Computed values

r2SCAN predicts that stannite Cu2HgSiTe4 has a unit cell volume of 448.4 Å³ and a number of formula units Z of 2.
PBE gives WN (Fm-3m) a unit cell volume (Z = 4) of 82.24 Å³ and a volume per atom of 10.28 Å³.
MACE-MPA-0 (machine-learned potential) gives Y4HfZrAs5P (Cm) a unit cell volume of 541.7 Å³ and a number of formula units Z of 2.
r2SCAN predicts that HoCo3B2 (P6/mmm) has a unit cell volume (Z = 1) of 63.66 Å³ and a volume per atom of 10.61 Å³.
vdW-DF-cx gives Mo1 S8 W3 (P-6m2) a unit cell volume of 211.8 Å³ and a number of formula units Z of 1.
r2SCAN predicts that MoRhP (Pnma) has a unit cell volume (12 atoms) of 162.6 Å³.
r2SCAN gives Mo3 V1 (Immm) a unit cell volume of 120.0 Å³ and a number of formula units Z of 2.
PBEsol gives Au1 Li1 Si2 Sr1 (I-4m2) a unit cell volume (Z = 2) of 188.7 Å³.
r²SCAN+U gives Ag2 Ge1 Ni1 O4 (P2/m) a unit cell volume (Z = 1) of 94.88 Å³.
PBEsol predicts that Cr2 Mo1 N4 W1 (P3m1) (remark: doubtful) has a unit cell volume of 143.2 Å³ and a number of formula units Z of 2.
r²SCAN+D3(BJ) predicts that Ag2 Cl6 Sn1 Sr1 (R3) has a unit cell volume (hexagonal axes) of 813.3 Å³, a number of formula units Z of 3 and a volume per atom of 27.11 Å³.
r²SCAN+rVV10 gives Ba1 Hf1 N2 (P4/nmm) a unit cell volume (Z = 2) of 141.8 Å³.
HSE06 gives ordered HgGeP1.5As0.5 (C2) a unit cell volume (16 atoms) of 368.9 Å³.
r2SCAN predicts that C1 Sc1 Ta1 (R-3m) has a unit cell volume (hexagonal axes) of 275.9 Å³ and a number of atoms in the cell of 18.
SevenNet-l3i5 (machine-learned potential) predicts that CaCu5-type LaNi5 has a unit cell volume of 85.45 Å³, a number of formula units Z of 1 and a volume per atom of 14.24 Å³.
r2SCAN predicts that ordered Ta0.6Nb0.4Ir3 (R-3m) has a unit cell volume (hexagonal axes) of 889.2 Å³, a number of atoms in the cell of 60 and a volume per atom of 14.82 Å³.